Simulation summary

r2SCAN+rVV10 predicts that C12H20N10O6Zn (P-1) has an elastic constant C11 of 21.6 GPa, an elastic constant C12 of 19.0 GPa, an elastic constant C13 of 18.9 GPa, an elastic constant C22 of 62.3 GPa, an elastic constant C23 of 39.2 GPa and an elastic constant C33 of 68.0 GPa.
In the lab, B6P (R-3m) shows a Debye temperature of 1160 K (boron carbide type, from elastic constants, sound velocities). r²SCAN gives B6P (R-3m) a Pugh's ratio B/G of 1.02, a longitudinal wave velocity of 13.5 km s⁻¹, a transverse sound velocity of 8.83 km s⁻¹, a vm of 9.68 km s⁻¹, a Debye temperature (ΘD) of 1400 K and an amorphous limit of the lattice thermal conductivity of 4.1 W/m-K.
HSE gives CoNiSn4 (R-3m) a minimum optical phonon frequency ω_min at the Γ point (imaginary modes negative) of 79.77 cm-1.
r²SCAN predicts that Sc5Ge4 (Pnma) has a V/N of 19.8 Å³ per atom.